Calculated properties

According to r²SCAN, Y2ZnGa5 (space group I4mm) has an unscreened intraband plasma energy of 5.03 eV, a lowest plasmon energy of 14.15 eV, a localized surface plasmon resonance quality factor −ε_1/ε_2 at 633 nm of 0.44, a solar-weighted absorptance of an optically thick sample of 30 %, a T_vis of a 10 nm film of 12 % and a width of the hyperbolic frequency range of 0.00 eV.